Simulation summary

Ir alloyed with In (T = 400 K) by r2SCAN meta-GGA -> free energy change per solute atom on segregation from the bulk to grain boundaries -0.786 eV, lowest site segregation energy ΔE_seg -1.187 eV, misfit volume ΔV 4.654 Å^3
Au alloyed with As (T = 500 K) by r2SCAN meta-GGA -> free energy change per solute atom on segregation from the bulk to grain boundaries -0.255 eV, lowest site segregation energy ΔE_seg -0.399 eV, misfit volume ΔV 2.737 Å^3